Calculated properties

Calculations on Sr-site La in Sr-Pd-In-Sn compound Sr2PdIn2Sn4 (I4/mmm) (1 in 8) with DFT (PBEsol) yield a substitution energy of -0.47 eV. Calculations on Te-site Bi in copper titanium telluride Cu4TiTe4 (I-42m) (1 in 16) with DFT (PBEsol) yield a substitution energy of 1.55 eV. Calculations on Al-site Cd in Ba-Cu-Zn-Al compound BaCuZnAl (R3m) (1 in 8) with N12 (remark: doubtful: it includes the strain energy of another functional's geometry) yield a substitution energy of 0.33 eV. Calculations on Cs-site Ba in Cs2Sb2Al2O7 (P-3m1) (1 in 6) with DFT (PBEsol) yield a substitution energy of -0.36 eV. Calculations on P substituting for S in LuSBr (Pmmn) (1 in 8) with BEEF-vdW (remark: doubtful: it includes the strain energy of another functional's geometry) yield a substitution energy of 3.25 eV. Calculations on Mg-site Al in Ca-Mg-Ga compound CaMgGa2 (P4/mmm) (1 in 8) with DFT (PBEsol) (remark: doubtful) yield a substitution energy of 0.30 eV. With PET-OMat-S (machine-learned potential), we obtain for Ni-site Cu in platinum nickel phosphide Pt5NiP (P4/mmm) (1 in 4) a substitution energy of -0.35 eV. Calculations on Ga-site Be in TlSe-type InGaTe2 (1 in 8) with PET-OMAD-S (machine-learned potential) yield a substitution energy of 0.37 eV. Calculations on Sn-site Nb in magnesium copper tin telluride MgCu2SnTe4 (I-42m) (1 in 4) with r²SCAN+rVV10 yield a substitution energy of 0.68 eV. With hybrid DFT (HSE06), we obtain for O-site P (site 4 of 4) in barium strontium oxide Ba3Sr4O7 (Immm) (1 in 14) a substitution energy of 5.14 eV. With r²SCAN+D3(BJ)-ATM+SOC, we obtain for Sc-site Ta (site 1 of 2) in scandium indium tin carbide Sc4InSnC2 (P-6m2) (1 in 16) (remark: doubtful) a substitution energy of 0.19 eV. With MACE-MPA-0 (machine-learned potential), we obtain for Rb-site Cs in Rb2Ag2ZrSe2Te2 (C2) (1 in 8) a substitution energy of -0.13 eV. With r²SCAN+rVV10, we obtain for O-site N (3-fold site) in vanadium oxide V2O5 (C2/m) (1 in 20) a substitution energy of 4.62 eV. Calculations on Sb substituting for P (next to 3 Mo and 3 Ta) in TaNbMo4P6 (P-6m2) (1 in 18) with hybrid DFT (HSE06) yield a substitution energy of 2.79 eV. With hybrid DFT (HSE06), we obtain for Cr-site Fe in tantalum chromium carbide Ta3CrC4 (P4/mmm) (1 in 4) (remark: doubtful: it includes the strain energy of another functional's geometry) a substitution energy of 1.44 eV. With hybrid DFT (HSE06), we obtain for Ir-site Pt in calcium iridium oxide CaIrO4 (P2_1/c) (1 in 4) (remark: doubtful: it includes the strain energy of another functional's geometry) a substitution energy of 1.55 eV. With PET-OMat-S (machine-learned potential), we obtain for Mg substituting for Bi (11-fold site) in Au4AgIn3Bi2 (P3m1) (1 in 6) a substitution energy of -0.93 eV. Calculations on Ga substituting for W in Ba3W2O9 (R-3c) (1 in 4) with r²SCAN+rVV10 yield a substitution energy of 8.50 eV. With hybrid DFT (HSE06), we obtain for Sn-site As in Ca-Y-Sn compound CaYSn2 (P4/mmm) (1 in 16) a substitution energy of -0.47 eV. With hybrid DFT (HSE06), we obtain for In-site Sn in Au-Ag-In compound Au3Ag7In2 (P2/m) (1 in 4) a substitution energy of 0.18 eV. Calculations on C-site B (site 2 of 6) in tantalum titanium vanadium carbide Ta3TiV2C6 (P3m1) (1 in 24) with DFT (PBEsol) (remark: doubtful: the cell isn't fully relaxed) yield a substitution energy of 0.57 eV. Calculations on Cl substituting for S in Pb3SSeTe (C2/m) (1 in 6) with SevenNet-0 (machine-learned potential) yield a substitution energy of -0.95 eV. Calculations on In-site As in silver indium selenide AgInSe2 (R-3m) (1 in 7) with DFT (PBEsol) yield a substitution energy of 0.82 eV. Calculations on Pt-site Cu (3-fold site) in Pt2Pd4GeSi2 (P1) (1 in 6) with hybrid DFT (HSE06) (remark: doubtful: it includes the strain energy of another functional's geometry) yield a substitution energy of 0.82 eV. With DFT (PBEsol), we obtain for Al-site Hg in orthorhombic YAlO3 (1 in 8) a substitution energy of 10.10 eV. Calculations on vanadium-site Hf in V-Zn compound VZn7 (Fm-3m) (1 in 4) with DFT-LDA (remark: doubtful: it includes the strain energy of another functional's geometry) yield a substitution energy of -0.02 eV. Calculations on Sc-site Zr in Sc-Pd-Au compound Sc2PdAu (P4/mmm) (1 in 16) with DFT (r2SCAN) yield a substitution energy of 0.76 eV. Calculations on Ge substituting for In (site 4 of 6) in In6AlSb7 (Cm) (1 in 18) with r²SCAN+rVV10 (remark: doubtful) yield a substitution energy of 1.29 eV. With DFT (r2SCAN), we obtain for Sc-site Ti in La-Sc-Al compound LaScAl2 (Fm-3m) (1 in 8) (remark: doubtful) a substitution energy of 1.11 eV. With DFT (r2SCAN), we obtain for In-site Sn in Sc-Rh-In compound Sc3Rh2In3 (P-62m) (1 in 9) a substitution energy of -0.18 eV. With SevenNet-0 (machine-learned potential), we obtain for Sr-site Ca in Sr-Ru-Ir-Ga compound SrRuIr2Ga4 (R-3m) (1 in 4) a substitution energy of -0.11 eV. With DFT (r2SCAN), we obtain for Pd-site Mg in palladium boride Pd2B (Pnnm) (1 in 16) a substitution energy of 0.32 eV.